{"formula": "TiBi₂O₅", "sg": "Cmc2₁", "case": "electrons in the conduction band", "xc": "r²SCAN+SOC", "maximum PF/τ at 300 K [×10¹⁰ W/(m K² s)]": 3.5, "maximum PF/τ at 600 K [×10¹⁰ W/(m K² s)]": 8.9, "maximum PF/τ at 900 K [×10¹⁰ W/(m K² s)]": 14}
{"formula": "Zr₄Si₃Sb₅", "sg": "P4̄m2", "xc": "DFT (r2SCAN)", "Bader partial charge averaged over Zr sites [e]": 1.45, "Bader partial charge averaged over Si sites [e]": -0.63, "Bader partial charge averaged over Sb sites [e]": -0.78}
{"formula": "SnFe₄Se₃S₂", "sg": "P4/nmm", "xc": "r²SCAN+rVV10", "volume per atom [Å3/atom]": 21.2}
{"formula": "Ru₄SrP₃", "sg": "P4/mmm", "xc": "DFT (r2SCAN)", "N_4d(E_F) of Sr in states/(eV·Sr atom)": 0.27, "N_4d(E_F) of Ru in states/(eV·Ru atom)": 0.97, "N_3p(E_F) of P in states/(eV·P atom)": 0.18}
{"formula": "α-zirconium diiodide", "measured": "ZrI2 (phase not stated): formation enthalpy -259 kJ/mol (298 K)", "xc": "r²SCAN+rVV10", "convex hull distance ΔE_hull [meV per atom]": 0.0, "cohesive energy E_c [eV/atom]": 4.01, "ρ [g/cm^3]": 5.94, "SOC-corrected formation energy [eV/atom]": -1.030}
{"formula": "PtMgY₂O₆", "sg": "P2₁/c", "case": "positive charge carriers (holes)", "xc": "r²SCAN+SOC", "thermoelectric power (TEP) at 300 K with doping of 1e+18 per cubic centimetre [uV/K]": 606, "thermoelectric power (TEP) at 300 K with doping of 1e+19 per cubic centimetre [uV/K]": 408, "thermoelectric power (TEP) at 300 K with doping of 1e+20 per cubic centimetre [uV/K]": 220, "thermoelectric power (TEP) at 300 K with doping of 1e+21 per cubic centimetre [uV/K]": 86}
{"formula": "BaHBr₂", "sg": "P2/m", "case": "neutral missing Ba atom (16-fold site), 32 atoms per supercell", "xc": "hybrid DFT (HSE06)", "calculated maximum bandgap in the neighbourhood of the Fermi energy [eV]": 5.370, "calculated E_gap (HOMO-LUMO) [eV]": 0.054, "maximum local spin moment [μB]": 0.219}
{"formula": "vacancy-ordered double perovskite rubidium hexabromopalladate", "xc": "r²SCAN+rVV10", "vibrational contribution to the free energy at 50 K [meV per atom]": 18, "vibrational contribution to the free energy at 100 K [meV per atom]": 9, "vibrational contribution to the free energy at 200 K [meV per atom]": -23, "vibrational contribution to the free energy at 298 K [meV per atom]": -66, "vibrational contribution to the free energy at 600 K [meV per atom]": -243, "vibrational contribution to the free energy at 1000 K [meV per atom]": -538}